When ReIrSi3 (Pcca) is calculated with r²SCAN, the volume of the conventional unit cell (20 atoms) is 285.8 Å³.
We ran r2SCAN+rVV10 on Ac8Sn4O3 (Pmm2) and found that its conventional cell volume (15 atoms) is 468.9 Å³ and its volume per atom is 31.26 Å³.
We ran GGA-PBEsol on TiRuAl2 (P-6m2) and found that its cell volume V is 59.90 Å³ and its number of formula units Z is 1.
When Al2AsSb (#160) is calculated with r²SCAN, the conventional cell volume (hexagonal axes) is 313.5 Å³ and the number of formula units Z is 3.